First-principles data

Q: What does r²SCAN give for Sr₄SbPBr₂ (I4̄m2, no. 119) (pressure: 4 GPa)?
A: The min. optical phonon freq. at Γ (imag. as negative) is 57.68 cm^-1.

Task: estimate the SevenNet-0+D3(BJ) (machine-learned potential) result for Cu₂CdSiSe₂Te₂ (C2, no. 5).
Answer: min. optical phonon freq. at Γ (imag. as negative) 28.27 cm^-1

Task: estimate the HSE06 result for the yttrium palladium magnesium germanide YPdMgGe₂ (I4̄m2, no. 119).
Answer: min. optical phonon freq. at Γ (imag. as negative) 91.27 cm^-1

Q: What does PET-OMat-S (machine-learned potential) give for the Ta-Hf-W compound TaHf₂W₃ (P4/mmm, no. 123)?
A: The min. optical phonon freq. at Γ (imag. as negative) is 58.73 cm^-1.

Task: estimate the HSE06 result for the Ti-V-Ru compound Ti₂V₂Ru (R3̄m, no. 166).
Answer: min. optical phonon freq. at Γ (imag. as negative) 168.7 cm^-1

Task: estimate the PET-MAD-S 1.6 (machine-learned potential) result for Cd₃Hg₂S₄Te (Imm2, no. 44) ((100)-plane biaxial strain: -3%).
Answer: min. optical phonon freq. at Γ (imag. as negative) 15.16 cm^-1

Q: What does PET-OMAD-S (machine-learned potential) give for the tungsten tantalum niobium carbide WTaNb₂C₂ (P3m1, no. 156)?
A: The min. optical phonon freq. at Γ (imag. as negative) is 47.45 cm^-1.

Q: What does r²SCAN give for BaSnTe2 (R-3m)?
A: The min. optical phonon freq. at Γ (imag. as negative) is 37.20 cm^-1.

Task: estimate the GGA-PBEsol result for the barium cobalt antimonide BaCo₂Sb₂ (I4/mmm, no. 139) (at the lattice parameters of BaRh₂Sb₂).
Answer: min. optical phonon freq. at Γ (imag. as negative) 66.60 cm^-1

Q: What does BLYP give for spinel magnesium orthogermanate ([001] axis strained by +3%, remaining dimensions unchanged)?
A: The min. optical phonon freq. at Γ (imag. as negative) is 175.1 cm^-1.

Task: estimate the PET-OMat-S (machine-learned potential) result for the Zr-Nb-Mo compound ZrNbMo₄ (P3̄m1, no. 164) (at the lattice parameters of WNbMo₄).
Answer: min. optical phonon freq. at Γ (imag. as negative) 172.7 cm^-1

Q: What does rVV10 give for SrPbMg₂O₂S₂ (P3m1, no. 156)?
A: The min. optical phonon freq. at Γ (imag. as negative) is 45.08 cm^-1.

Q: What does EAM (force field) give for the Pd-Au compound Pd₄Au (Immm, no. 71) ((010)-plane biaxial strain: +1%)?
A: The min. optical phonon freq. at Γ (imag. as negative) is 61.03 cm^-1.

Task: estimate the HSE06 result for MgZrRu4 (F-43m) (+2% biaxial strain in the (001) plane).
Answer: min. optical phonon freq. at Γ (imag. as negative) -62.27 cm^-1

Q: What does EAM (force field) give for FePd5 (R32)?
A: The min. optical phonon freq. at Γ (imag. as negative) is 86.19 cm^-1.

Task: estimate the SevenNet-0 (machine-learned potential) result for Au₂HgGeTe₄ (I4̄2m, no. 121).
Answer: min. optical phonon freq. at Γ (imag. as negative) 24.51 cm^-1

Q: What does GGA-PBEsol give for the V-Ir-Zn compound VIr₂Zn (P4/mmm, no. 123)?
A: The min. optical phonon freq. at Γ (imag. as negative) is 88.30 cm^-1.

Task: estimate the PET-OMAD-S (machine-learned potential) result for the copper zinc hafnium selenide Cu₂ZnHfSe₄ (I4̄, no. 82).
Answer: min. optical phonon freq. at Γ (imag. as negative) 55.33 cm^-1

Task: estimate the GGA-PBEsol result for the zirconium tungsten nitride Zr₂W₃N₅ (P6̄m2, no. 187).
Answer: min. optical phonon freq. at Γ (imag. as negative) 74.59 cm^-1, phonon-limited in-plane resistivity ρab at 300 K 41.26 μΩ cm, phonon-limited resistivity along the c axis at 300 K 124.1 μΩ cm, electron-phonon coupling constant λ 0.449 and conduction-electron mean free path at 300 K 4.692 nm

Q: What does GGA-PBEsol give for the magnesium zinc oxide Mg₅ZnO₆ (P3̄m1, no. 164) ((0001)-plane biaxial strain: +1.5%)?
A: The min. optical phonon freq. at Γ (imag. as negative) is 97.38 cm^-1, the isotropic average of the lattice thermal conductivity tensor at 300 K is 11.28 W m⁻¹ K⁻¹, the lattice thermal conductivity κ⊥ (normal to c) at 300 K is 13.41 W m⁻¹ K⁻¹, the c-axis phonon thermal conductivity κph at T = 300 K is 7.005 W m⁻¹ K⁻¹ and the average κL at 300 K (isotopically pure) is 11.73 W m⁻¹ K⁻¹.

Task: estimate the HISS result for IrCu2 (P-3m1).
Answer: min. optical phonon freq. at Γ (imag. as negative) 89.81 cm^-1

Q: What does rev-vdW-DF2 give for the bismuth phosphide BiP₅ (Cm, no. 8)?
A: The min. optical phonon freq. at Γ (imag. as negative) is 81.81 cm^-1.

Task: estimate the SevenNet-0 (machine-learned potential) result for the tungsten indium oxide WInO₄ (P2₁/c, no. 14) (uniaxial [100] strain of -1.2%).
Answer: min. optical phonon freq. at Γ (imag. as negative) -316.3 cm^-1

Task: estimate the HSE06 result for LaCuSi (P63/mmc).
Answer: min. optical phonon freq. at Γ (imag. as negative) 84.55 cm^-1

Q: What does GGA-PBEsol give for the Ti-Co-Al compound TiCo₂Al (Fm3̄m, no. 225) (at the lattice parameters of TiAg₂Al)?
A: The min. optical phonon freq. at Γ (imag. as negative) is 107.0 cm^-1.

Q: What does GGA-PBEsol give for TiCo4Ag3 (I4/mmm) (remark: doubtful)?
A: The min. optical phonon freq. at Γ (imag. as negative) is 92.47 cm^-1.

Q: What does optPBE-vdW give for ordered GeSe₀.₅Te₀.₅ (Pmm2, no. 25)?
A: The min. optical phonon freq. at Γ (imag. as negative) is -78.97 cm^-1.

Task: estimate the r²SCAN result for the Sr-Ca-Pt-Ga compound SrCaPt₂Ga (Imm2, no. 44) ((010)-plane biaxial strain: -0.5%).
Answer: min. optical phonon freq. at Γ (imag. as negative) 84.87 cm^-1

Q: What does GGA-PBEsol give for the Pt-Ni compound PtNi₅ (P4/mmm, no. 123) (at the lattice parameters of CoNi₅)?
A: The min. optical phonon freq. at Γ (imag. as negative) is 93.87 cm^-1.

Task: estimate the GGA-PBEsol result for the scandium indium yttrium nitride Sc₆InYN₈ (R3m, no. 160).
Answer: min. optical phonon freq. at Γ (imag. as negative) 72.06 cm^-1, isotropic average of the lattice thermal conductivity tensor at 300 K 12.05 W m⁻¹ K⁻¹, lattice thermal conductivity κ⊥ (normal to c) at 300 K 13.73 W m⁻¹ K⁻¹, c-axis phonon thermal conductivity κph at T = 300 K 8.694 W m⁻¹ K⁻¹ and average κL at 300 K (isotopically pure) 12.06 W m⁻¹ K⁻¹

Q: What does GGA-PBEsol give for InGaS2 (Pmn21) (remark: doubtful: it relaxed to a cell whose proportions differ from the given one's by over 8%)?
A: The min. optical phonon freq. at Γ (imag. as negative) is 51.72 cm^-1, the mean high-frequency relative permittivity is 10.19, the isotropic average of the lattice thermal conductivity tensor at 300 K is 4.723 W m⁻¹ K⁻¹, the average κL at 300 K (isotopically pure) is 4.752 W m⁻¹ K⁻¹ and the zero-frequency electronic refractive index (directional average) is 3.192.

Q: What does GGA-PBEsol give for MgAgF3 (R-3)?
A: The min. optical phonon freq. at Γ (imag. as negative) is 66.83 cm^-1, the mean high-frequency relative permittivity is 2.637, the zero-frequency electronic refractive index (directional average) is 1.624 and the double refraction (ne − no) is -0.004.